Simulation summary

Compound, Symmetry, System, Functional, Remark, Result, experiment
Bi on AlN(000-1), -, -, r²SCAN, -, interfacial energy γ 1.99 J/m^2, -
AlB2-type zirconium diboride, P6/mmm, -, optB88-vdW, -, bulk modulus K 237 GPa, bulk modulus = 218 GPa
trigonal Cu2CeLiP2, P-3m1, -, optPBE-vdW, -, density of states N(E) averaged over approximately E_F ± 0.2 eV 1.005 states/eV per atom; spin polarisation in the vicinity of the Fermi level 84.65 %; largest atomic spin magnetic moment 0.726 μB, -
hexagonal Ga3PdCa3Ge2, P-62m, "(10-10)-oriented surface, 17.9 Å film", HSE06, -, calculated band-gap energy 0.00 eV, -
Ag2SnSe2, R-3m, -, r²SCAN, -, EFG tensor eigenvalue V_zz for Ag 5.26 ×10²¹ V/m²; Ag-site field-gradient asymmetry parameter 0.00; EFG tensor eigenvalue V_zz for Sn 2.55 ×10²¹ V/m²; Sn-site field-gradient asymmetry parameter 0.00; EFG tensor eigenvalue V_zz for Se -0.49 ×10²¹ V/m²; Se-site field-gradient asymmetry parameter 0.00, -
marcasite-type iron diselenide, -, -, r2SCAN+D3, -, polycrystalline shear modulus G 106 GPa; Young's modulus of a randomly oriented polycrystal 250 GPa; orientation-averaged Poisson's ratio 0.181; elastic stiffness coefficient c11 256 GPa; elastic stiffness coefficient c12 44.2 GPa; elastic stiffness coefficient c13 86.1 GPa, -
triclinic Zn3CdTe4, P1, "neutral Zn_Cd, 32-atom cell", r²SCAN, -, average outward displacement of the defect's nearest neighbors -0.144 Å; maximum change in position of a host atom 0.157 Å, -
Cu2CdSnS4(001)/AlP(100), -, -, r2SCAN+rVV10, -, work of separation 1.78 J/m^2; shortest film–substrate distance 2.24 Å; interface dipole barrier -1.25 eV, -
monoclinic VTiLa2O6, P21/c, at 300 K, r2SCAN+U, -, phononic part of the thermal conductivity 4.8 W/mK; phonon thermal conductivity of the isotopically pure crystal 4.8 W/mK; κ_lat (grain size 100 nm) 2.9 W/mK; phonon thermal diffusivity 1.8 mm²/s; C_V 2.68 MJ/(m³ K); heat-capacity-weighted anharmonic phonon linewidth as a percentage of frequency 2.5, -
tetragonal Al4Co3Ru, P4/mmm, -, LDA, -, calculated band-gap energy 0.00 eV, -
tetragonal AuIrY2C, P4/mmm, -, GGA-PBEsol, without LO-TO splitting, ω_max(Γ) 869 1/cm, -
trigonal Sn4Hf3Ni4Ac4F8, P-3m1, -, HSE06, -, density 8.97 g/cm³, -
tetragonal Mo2Ta3, I4/mmm, -, r²SCAN, -, "ε′(633 nm) 1.2; optical dielectric constant (imaginary part, 633 nm) 25", -
LaMgPd4Ga2, R-3m, -, r²SCAN, -, unsigned quadrupole coupling constant (QCC) of Mg 1.34 MHz; highest-frequency Mg NQR line 0.403 MHz; EFG tensor eigenvalue V_zz for Ga 4.90 ×10²¹ V/m²; Ga-site field-gradient asymmetry parameter 0.00; unsigned quadrupole coupling constant (QCC) of Ga 20.3 MHz; highest-frequency Ga NQR line 10.1 MHz, -
MnAuIn, I4mm, -, PET-OMat-S (machine-learned potential), -, atomic volume 18.5 A^3/atom, -
monoclinic V3HfO8, C2/m, -, revTPSS, doubtful: it includes the strain energy of another functional's geometry, E_form -2.55 eV per atom, -